[r²SCAN+SOC] Cu3AuSn6 [R-3m]: density of states within about 0.2 eV of the Fermi level = 0.388 states/eV per atom
[r2SCAN] Ag(AsF6)F [Imma, orthorhombic]: highest phonon frequency = 770 cm-1, highest longitudinal phonon frequency at gamma = 770 cm-1
[r2SCAN] Co0.733Rh0.267Al [Pm-3m], random alloy: mean nearest neighbour distances (Co–Al) = 2.48 Å, mean nearest neighbour distances (Rh–Al) = 2.53 Å
[MACE-MPA-0 (machine-learned potential)] Na2YAgI5Br [P1, triclinic]: elastic Debye temperature = 86.47 K
[r2SCAN] Ca2SeTe [P4/mmm, tetragonal]: volume = 29.6 Å³ per atom
[r²SCAN+SOC] C10H6Cl6N2Zn [P-4b2]: valence spin splitting = 0.00 meV, conduction spin splitting = 0.00 meV
[r²SCAN+rVV10] Pb2ZrTiO6(110) [I4mm] [perovskite (100)] deposited on ZnGa2Te4(100) [I-4]: work of separation = 0.289 J/m², shortest distance across = 2.99 Å, interface dipole = 0.215 eV
[r²SCAN with HSE06 band edges] MgAs4 [P4_12_12, tetragonal], Mg vacancy, growth conditions most conducive to defect formation (remark: further charges may be stable): formation energy with Fermi level in mid gap = 1.55 eV
[r2SCAN] Hf5Si4 [P41212]: nearest neighbours (Si–Si) = 2.49 Å, nearest neighbours (Hf–Si) = 2.60 Å
[r²SCAN+rVV10] TiO2–Ta2O5–Sc2O3–ZrO2 glass (74.3 mol% TiO2, 13.8 mol% Ta2O5, 6 mol% Sc2O3, 6 mol% ZrO2) (remark: a learned potential made the glass; this method failed its lab check; its conductivities tend to be low): Allen-Feldman thermal conductivity at 300 K = 0.973 W/(m K), thermal diffusivity at 300 K = 0.388 mm²/s
[r2SCAN] ZrPd2Au2 [C2/m, monoclinic]: nearest neighbours (Zr–Pd) = 2.80 Å, nearest neighbours (Pd–Au) = 2.85 Å
[r2SCAN] AgIn5 [P4/mmm, tetragonal]: colour CIELAB (L*) = 96, colour CIELAB (a*) = 0.00, colour CIELAB (b*) = 0.00, colour CIELAB (C*) = 0.00
[r²SCAN+U] Co7(TeO3)4Br6 [C2/c, monoclinic]: bulk modulus = 33 GPa
[LDA] Mg2Cd3Se2Te3 [Imm2, orthorhombic]: electron effective mass = 0.09 electron masses
[LDA] Rb2ZnH4 [I4/mmm]: volume = 14.7 Å³ per atom
[HSE06+SOC] CaHAsO4·2H2O [Cc], holes (remark: The holes are so heavy that they may hop rather than move in bands, which the calculation assumes): Seebeck coefficient at 600 K (doping 1e+18 per cm³) = 811 μV/K, Seebeck coefficient at 600 K (doping 1e+19 per cm³) = 612 μV/K, Seebeck coefficient at 600 K (doping 1e+20 per cm³) = 414 μV/K, Seebeck coefficient at 600 K (doping 1e+21 per cm³) = 214 μV/K
[r2SCAN] Y3PS6 [Cmc2_1, orthorhombic]: bulk over shear modulus = 2.56, longitudinal sound speed = 4.87 km/s, transverse sound speed = 2.47 km/s, mean sound speed = 2.77 km/s, Debye temperature = 287 K, minimum lattice thermal conductivity = 0.66 W/(m K)
[r2SCAN] Dy2Zn(SO4)2(TeO3)2 [P-1, triclinic] (remark: 4f levels left out): computed least direct gap slope with log volume = -0.22 eV, hydrostatic bulk modulus = 49.8 GPa
[r²SCAN+rVV10] Ba7LaRh3 [R3m, rhombohedral]: exfoliation energy = 33.9 meV/Å², exfoliation energy = 208 meV/atom, layer states at Fermi level = 0.52 per eV per atom, layer step in vacuum level = 0.02 eV, layer thickness between outermost nuclei = 3.43 Å
[r²SCAN+U shifted to the HSE06 gap] LaV(PO4)2 [C2/m]: onset of direct absorption at 1 per μm = 3.50 eV, computed onset above band gap = 0.26 eV, onset of direct absorption at 10 per μm = 5.33 eV, direct absorption at 589 nm = 0.00 per μm, efficiency of an ideal solar cell 0.5 μm thick by direct absorption = 0.6 %
[r²SCAN+rVV10] K2MgP2S6 [P2_1/c, monoclinic]: electron effective mass = 1.10 electron masses
[r²SCAN with HSE06 band edges] HfSi2 on Ga2AsP(001) (remark: this method failed a lab check: a barrier's change between two contacts on one III–V crystal; this method failed a lab check: a barrier's change between two nitrides or other such compounds on Si or Ge): electron barrier = 1.15 eV, hole barrier = 0.66 eV
[r2SCAN] EuY2O4 [Fd-3m, cubic]: bulk modulus = 119 GPa
[r2SCAN] Hf2TiC2 [C2/m, monoclinic]: states at Fermi level with spin-orbit coupling = 0.34 per eV per atom, cohesive energy with spin-orbit coupling = 7.25 eV/atom